{"compound": "LiCo2F6", "space_group": "P4_2nm", "method": "r2SCAN+U", "cell volume (Z = 2) [Å³]": 194.9}
{"compound": "SrMg15C8", "space_group": "F-43m", "method": "r2SCANh", "cell volume [Å³]": 1347, "number of formula units Z": 4}
{"compound": "Tb2Co3Ge5", "space_group": "Ibam", "method": "r²SCAN", "cell volume [Å³]": 644.4, "number of formula units Z": 4}
{"compound": "Lu2MoO6", "space_group": "I4_1/acd", "method": "r²SCAN", "cell volume [Å³]": 882.0, "number of atoms in the cell": 72, "volume per atom [Å³]": 12.25}
{"compound": "Hg8Zn4Se6TeS5", "space_group": "Cm", "method": "GGA-PBEsol", "cell volume (48 atoms) [Å³]": 1234}
{"compound": "antifluorite potassium selenide", "method": "HSE06+D3", "cell volume [Å³]": 422.9, "number of atoms in the cell": 12}
{"compound": "La2ZrScGe2", "space_group": "Immm", "method": "r²SCAN", "cell volume (Z = 2) [Å³]": 309.1}
{"compound": "InGaPSb", "space_group": "R3m", "method": "LDA", "cell volume (hexagonal axes) [Å³]": 317.7, "number of formula units Z": 3}
{"compound": "AgCu2", "space_group": "P-3m1", "method": "r²SCAN", "cell volume (Z = 1) [Å³]": 40.86, "volume per atom [Å³]": 13.62}
{"compound": "CsRbIn2Cl4", "space_group": "P2/m", "method": "r2SCAN+rVV10", "cell volume (8 atoms) [Å³]": 279.5}
{"compound": "Li3Hf5Co3Ni2Ge5", "space_group": "C2", "method": "r2SCAN+rVV10", "cell volume [Å³]": 513.0, "number of atoms in the cell": 36, "volume per atom [Å³]": 14.25}
{"compound": "Rh8FeCo", "space_group": "Cmmm", "method": "MACE-MPA-0 (machine-learned potential)", "cell volume (Z = 2) [Å³]": 275.5, "volume per atom [Å³]": 13.78}
{"compound": "MgMnO2", "space_group": "I4_1/amd", "method": "r2SCAN+U", "cell volume [Å³]": 162.9, "number of atoms in the cell": 16}
{"compound": "Li11AgZr4Nb4Te8O48", "space_group": "P1", "method": "r2SCANh", "cell volume [Å³]": 842.8, "number of formula units Z": 1, "volume per atom [Å³]": 11.09}
{"compound": "Ca3ZnCrO6", "space_group": "R-3c", "method": "PBE+U", "cell volume (hexagonal axes) [Å³]": 794.0, "number of formula units Z": 6, "volume per atom [Å³]": 12.03}
{"compound": "ZrBr3", "space_group": "P63/mcm", "method": "r2SCAN+D4", "cell volume (Z = 2) [Å³]": 253.5}
{"compound": "Gd15YO20Se4", "space_group": "P3m1", "method": "r²SCAN", "cell volume [Å³]": 638.8, "number of atoms in the cell": 40}
{"compound": "Nb2CoRh5", "space_group": "I4/mmm", "method": "PET-OMat-S (machine-learned potential)", "cell volume (Z = 2) [Å³]": 231.0, "volume per atom [Å³]": 14.44}
{"compound": "Sr3LaIn4", "space_group": "P4/mmm", "method": "HSEsol", "cell volume [Å³]": 253.4, "number of formula units Z": 1}
{"compound": "CuCrTiO4", "space_group": "P2_1/m", "method": "r2SCAN+U", "cell volume (Z = 4) [Å³]": 293.7}
{"compound": "ScRhPtAu", "space_group": "Pmmm", "method": "HISS", "cell volume (4 atoms) [Å³]": 63.35, "volume per atom [Å³]": 15.84}
{"compound": "HfGe", "space_group": "Pnma", "method": "SCAN+rVV10", "cell volume [Å³]": 140.8, "number of formula units Z": 4}
{"compound": "CdSbTe2Cl", "space_group": "C2/m", "method": "r²SCAN", "cell volume (20 atoms) [Å³]": 640.1}
{"compound": "CsSr2TcO6", "space_group": "R3", "method": "r²SCAN", "cell volume (hexagonal axes, 30 atoms) [Å³]": 472.8, "volume per atom [Å³]": 15.76}
{"compound": "Sc2ZrGa", "space_group": "P4/mmm", "method": "optB86b-vdW", "cell volume [Å³]": 83.20, "number of atoms in the cell": 4}
{"compound": "Ag2BaSnSe4", "space_group": "I222", "method": "r²SCAN", "cell volume [Å³]": 457.8, "number of formula units Z": 2, "volume per atom [Å³]": 28.61}
{"compound": "Ti3Zn2Ga", "space_group": "P4/mmm", "method": "r²SCAN", "cell volume [Å³]": 91.51, "number of atoms in the cell": 6}
{"compound": "Zr2TiN", "space_group": "P6_3/mmc", "method": "MACE-MPA-0 (machine-learned potential)", "cell volume (8 atoms) [Å³]": 136.1}
{"compound": "ZrSe5", "space_group": "Cmcm", "method": "r2SCAN+rVV10", "cell volume [Å³]": 631.9, "number of atoms in the cell": 24}
{"compound": "gallium nitride (GaN)", "method": "GFN1-xTB (tight binding)", "cell volume [Å³]": 51.84, "number of atoms in the cell": 4}
{"compound": "silver subfluoride (Ag2F)", "space_group": "P-3m1", "method": "r²SCAN", "cell volume [Å³]": 44.46, "number of atoms in the cell": 3, "volume per atom [Å³]": 14.82}
{"compound": "LaCo3Ni2", "space_group": "P6/mmm", "method": "r²SCAN", "cell volume (Z = 1) [Å³]": 85.80}